HSE06 predicts that AgCu2Al5 (Cm) has a unit-cell volume (16 atoms) of 241.9 Å³ and a volume per atom of 15.12 Å³.